DFT results

MgAl2O4 (100) (Fd-3m) on a SrTiN2 (001) (P4/nmm) substrate by r2SCAN+rVV10 => shortest nearest-neighbour distance across the interface 1.93 Å